Calculated properties

Compound; Symmetry; Method; Result
La2NCl3; #72; HSE06 hybrid DFT; "volume of the unit cell 594.5 Å³; number of formula units Z 4"
GeSi5; #36; DFT (PBE); volume of the conventional unit cell (24 atoms) 538.9 Å³
CoRuGeSi; #31; DFT-LDA; conventional cell volume (Z = 2) 102.6 Å³
Mg3VO4; P21/m; r2SCAN meta-GGA; "cell volume V 151.0 Å³; number of formula units Z 2; volume per atom 9.440 Å³"
Li2GeIrO6; Pnn2; r2SCAN meta-GGA; "cell volume (20 atoms) 196.2 Å³; volume per atom 9.810 Å³"
Mg3Cd4HgSe8; #6; DFT-LDA; "cell volume V 423.4 Å³; number of formula units Z 1; volume per atom 26.46 Å³"
BaRuSb; #129; mBEEF; "volume of the unit cell (Z = 2) 173.1 Å³; volume per atom 28.85 Å³"
RbAgS; #63; r²SCAN+rVV10; volume of the unit cell (Z = 4) 341.5 Å³
Ru6PtNi2; #164; HISS; "unit-cell volume 115.7 Å³; number of atoms in the cell 9"
Ga3AlS6; #146; DFT (PBEsol); "unit cell volume (hexagonal axes) 531.9 Å³; number of formula units Z 3"
BeMoF6; #148; r²SCAN+U; cell volume V (hexagonal axes, Z = 3) 262.3 Å³
RhCu2In; #119; r2SCAN meta-GGA; "unit-cell volume 113.7 Å³; number of atoms in the cell 8; volume per atom 14.22 Å³"
Na2BeGe3; #25; r²SCAN+rVV10; "cell volume (6 atoms) 126.7 Å³; volume per atom 21.12 Å³"
PbMg2H6; P4/mmm; PBE0; "conventional cell volume 114.3 Å³; number of formula units Z 1"
TaInS2; #187; WC; volume of the unit cell (4 atoms) 81.33 Å³
NiPd2; #164; r2SCAN meta-GGA; conventional cell volume (Z = 1) 41.49 Å³